Computed values

With r2SCAN+rVV10, we obtain for Ba3TaP3O [Pnma, No. 62] a cell volume (Z = 4) of 960.3 Å³ and a volume per atom of 30.01 Å³.

Calculations on K2Te (potassium telluride) [Fm-3m, No. 225] with r2SCAN+rVV10 yield a unit cell volume (Z = 4) of 535.4 Å³ and a volume per atom of 44.62 Å³.

With rev-vdW-DF2, we obtain for TiGe2OF6 [C2] a cell volume V of 319.4 Å³, a number of atoms in the cell of 20 and a volume per atom of 15.97 Å³.

With r2SCAN+rVV10, we obtain for Cu2CdSiSe4 [P-42m, No. 111] a unit cell volume of 177.5 Å³ and a number of formula units Z of 1.